First-principles data

[DFT-r2SCAN] Y2PtAgAl4 [Amm2]: unit cell volume = 306.6 Å³, number of formula units Z = 2
[DFT-PBE] Au [Im-3m]: unit cell volume (2 atoms) = 35.99 Å³, volume per atom = 18.00 Å³
[r2SCAN+rVV10] raspite-type PbWO4: unit cell volume = 355.0 Å³, number of atoms in the cell = 24, volume per atom = 14.79 Å³
[PET-MAD-S 1.6 (machine-learned potential)] In3Ga2NSb4 [Imm2]: unit cell volume (20 atoms) = 556.1 Å³, volume per atom = 27.81 Å³
[rev-vdW-DF2] GaB2N2P [Cm]: unit cell volume (24 atoms) = 309.9 Å³
[DFT-r2SCAN] NbRu3C [Pm-3m]: unit cell volume (5 atoms) = 65.45 Å³, volume per atom = 13.09 Å³
[SevenNet-l3i5 (machine-learned potential)] SnSi7C8 [R3m]: unit cell volume (hexagonal axes) = 537.6 Å³, number of formula units Z = 3
[DFT-HSE06] Mn2IrO4 [P2/m]: unit cell volume (Z = 1) = 78.57 Å³, volume per atom = 11.22 Å³